Calculated properties

With r²SCAN, we obtain for epsilon1-tricopper germanide (under biaxial strain of +2% in the (001) plane) a near-Fermi-level density of states (DOS, window half-width ≈ 0.2 eV) of 0.253 states/eV per atom, an E_strain of 4.920 meV/atom and an average in-plane stress (σxx + σyy)/2 (tensile > 0) of 3.420 GPa.
Calculations on NbNiRhZn (space group I-4m2, #119) with r²SCAN yield a number of electrons in occupied 3d states per Zn atom of 9.9 and an occupied Zn 3d band centre relative to EF of -7.72 eV.